First-principles data

At the r2SCAN, harmonic, at constant volume level, Sc8Ti9RhB36 (R-3m) shows a harmonic heat capacity at 298 K by r2SCAN of 821 J/(mol K).

According to r2SCAN, harmonic, at constant volume, cubic TiIr2Zn (#225) (element: Zn) has a harmonic heat capacity at 298 K by r2SCAN of 92.8 J/(mol K).

According to r2SCAN, harmonic, at constant volume, trigonal GaSiO3 (#162) has a harmonic heat capacity at 298 K by r2SCAN of 79.5 J/(mol K).

At the r2SCAN+rVV10, harmonic, at constant volume level, hexagonal Hf2TeSe (#187) (element: Te) shows a harmonic heat capacity at 298 K by r2SCAN of 95.2 J/(mol K).

According to r2SCAN+rVV10, harmonic, at constant volume, In2SbAs (P-4m2) has a harmonic heat capacity at 298 K by r2SCAN of 96.0 J/(mol K).

At the r2SCAN+rVV10, harmonic, at constant volume level, cubic Rb2PbAc6SnTe6 (#225) shows a harmonic heat capacity at 298 K by r2SCAN of 394 J/(mol K).

At the r2SCAN+rVV10, harmonic, at constant volume level, RbNaHg4 (P6/mmm) shows a harmonic heat capacity at 298 K by r2SCAN of 148.2 J/(mol K).

According to r2SCAN+rVV10, harmonic, at constant volume, orthorhombic cesium tetrafluoroborate (CsBF4) (#62) has a harmonic heat capacity at 298 K by r2SCAN of 108.6 J/(mol K).

At the r2SCAN, harmonic, at constant volume level, MgO2 (Pnnm) shows a harmonic heat capacity at 298 K by r2SCAN of 53.7 J/(mol K).

According to r2SCAN, harmonic, at constant volume, tetragonal TaW7 (#123) has a harmonic heat capacity at 298 K by r2SCAN of 188.8 J/(mol K).

According to r2SCAN, harmonic, at constant volume, tetragonal Rh2TlAl (#123) has a harmonic heat capacity at 298 K by r2SCAN of 93.6 J/(mol K).

At the r2SCAN, harmonic, at constant volume level, monoclinic Ni3Ge4 (#12) shows a harmonic heat capacity at 298 K by r2SCAN of 163.8 J/(mol K).

At the r2SCAN, harmonic, at constant volume level, tau-manganese aluminum (MnAl) (#123) shows a harmonic heat capacity at 298 K by r2SCAN of 44.4 J/(mol K).

At the r2SCAN, harmonic, at constant volume level, LaGaAl (P6/mmm) shows a harmonic heat capacity at 298 K by r2SCAN of 70.5 J/(mol K).

According to r2SCAN, harmonic, at constant volume, orthorhombic SrNb8O14 (#55) has a harmonic heat capacity at 298 K by r2SCAN of 444 J/(mol K).

At the r2SCAN, harmonic, at constant volume level, antiperovskite Li3SeF shows a harmonic heat capacity at 298 K by r2SCAN of 108.0 J/(mol K).